We ran r²SCAN on GdFe₃B₂ (space group P6/mmm) and found that its total spin moment is 2.10 μB per formula unit. We ran rev-vdW-DF2 on Ge₅Sb₂Se₈ (space group Cm) and found that its net magnetic moment is 0.00 μB/formula unit. When Sr₂FeGaO₅ (space group Ima2) is calculated with GGA-PBEsol, the net magnetic moment is 0.00 μB per formula unit. When VTcBr₆ (space group P4₂/m) is calculated with r2SCAN+U+rVV10, the total spin moment is 0.00 μB/formula unit.